Cu2GaF6 (copper gallium fluoride) [Pnnm, orthorhombic] | DFT-r2SCAN | rms displacement along one axis at 298 K (Cu) 0.114 Å | rms displacement along one axis at 298 K (Ga) 0.099 Å | rms displacement along one axis at 298 K (F) 0.132 Å